When the (11-20) surface of NaTmS2 [R-3m] (3.9 Å film) is calculated with r²SCAN, the net spin moment is 0.50 μ_B/atom.

When NbBr2 [#12] is calculated with r2SCAN+rVV10, the net spin moment is 0.00 μ_B/atom.